First-principles data

| compound | space group | theory | cell volume [Å³] | number of atoms in the cell |
|---|---|---|---|---|
| cubic SiI₄ | Pa3̄, cubic | PET-MAD (a learned potential that was trained on r2SCAN), at its own relaxed structure and not DFT's | 1793 | 40 |